Computed values

According to PET-OMat-S (machine-learned potential), Cr3Li2O8S [#166] has a conventional cell volume (hexagonal axes, Z = 3) of 436.0 Å³.

At the r2SCANh level, CuNaSe [#129] shows a conventional cell volume (6 atoms) of 112.2 Å³.

According to DFT-LDA, ordered Sn0.75Ge0.25O2 [#65] has a conventional cell volume of 264.8 Å³ and a number of atoms in the cell of 24.

According to r2SCAN+rVV10, F23MoNb3OTe6 [#1] has a conventional cell volume (34 atoms) of 602.1 Å³.